DFT results

Q: What does HSE06 with spin–orbit coupling give for holes in O<sub>4</sub>Sc<sub>2</sub>Zn spinel?
A: The thermoelectric power at 900 K and a carrier density of 1e+18 cm⁻³ is 823 uV/K, the thermoelectric power at 900 K and a carrier density of 1e+19 cm⁻³ is 625 uV/K, the thermoelectric power at 900 K and a carrier density of 1e+20 cm⁻³ is 426 uV/K and the thermoelectric power at 900 K and a carrier density of 1e+21 cm⁻³ is 230 uV/K.